formula  space group  theory  theoretical band gap [eV]
Hf$_3$SnO$_8$  P$\bar{4}$m2  HSE06  4.14
Na$_2$CaCdAs$_2$  Pmc2$_1$  r²SCAN  0.69